With r2SCAN+rVV10, we obtain for Na2MgGeS4 (Pc) a volume of 21.7 Å³/atom. When AgInTe2 (I-42d) is measured, the smallest direct gap is 1.12 eV (300 K, absorption). With DFT-LDA, we obtain for silver indium ditelluride chalcopyrite (remark: doubtful: the gap is so narrow that the bands may be crossed or inverted) a theoretical smallest direct gap of 0.040 eV. With GGA-PBE, we obtain for Cl1 Na1 O2 (C2/c, no. 15) a bulk modulus of 20 GPa. With GGA-PBEsol, we obtain for Ga2BAs2Sb (I-4m2) (remark: without LO-TO splitting) a top optical phonon of 550 cm-1.